Simulation summary

crystal & symmetry & system & functional & LDA equilibrium volume [A^3/atom] & E_form calculated within the LDA [eV atom⁻¹] \\
\hline
HfZr2C3 & P-3m1 & compare: mixture & LDA & 12.31 & -0.957 \\